Calculated properties

Ni$_2$Pd$_9$AgTe$_2$ in P4/mmm, No. 123 by r2SCAN → volume 16.5 Å³ per atom
Y2Pt4AlSi3 in P-4m2 by r2SCAN → plasma frequency 4.75 eV, rms Fermi velocity 5.58 ×10⁵ m/s, resistivity times mean free path 12.7 ×10⁻¹⁶ Ω m², lowest plasma frequency 3.46 eV, highest plasma frequency 5.28 eV, resistivity times mean free path along best axis 10.3 ×10⁻¹⁶ Ω m²
Zn$_2$CoTeO$_6$ in C2/c, No. 15 by r2SCAN+U → energy above hull 0.0 meV/atom, density 5.97 g/cm³, formation energy with spin-orbit coupling -1.484 eV/atom
Sr$_2$IrO$_5$ (001) in Pnma, No. 62, outermost layer SrO, subsurface 2 O, from the bulk band edges by HSE06 → surface ionization energy 4.67 eV